We ran PBE on Ba1 Ca1 O6 Zr2 [Pmm2] and found that its cell volume is 148.3 Å³, its number of formula units Z is 1 and its volume per atom is 14.83 Å³.
When Al2 Ba1 Hf1 O6 [P4/mmm] is calculated with PBEsol, the cell volume is 103.2 Å³ and the number of atoms in the cell is 10.
When Ge1 Si3 Ti2 [Pmm2] is calculated with PBEsol, the cell volume is 85.70 Å³ and the number of formula units Z is 1.
We ran r2SCAN on Pb3 S1 Se5 Sn2 [C2/m] and found that its cell volume is 648.2 Å³, its number of atoms in the cell is 22 and its volume per atom is 29.46 Å³.
We ran PBEsol on Au1 Cs1 F6 Rb1 [Cm] and found that its cell volume is 325.8 Å³ and its number of formula units Z is 2.
We ran mBEEF on Ru3 Ti2 Y1 [P4/mmm] and found that its cell volume is 95.57 Å³, its number of atoms in the cell is 6 and its volume per atom is 15.93 Å³.
We ran PBEsol on NbVB2 [I41md] and found that its cell volume (Z = 4) is 161.6 Å³.
We ran PET-OMat-S+D3(BJ) (machine-learned potential) on CdBeSeTe [Pmm2] and found that its cell volume (Z = 1) is 99.31 Å³.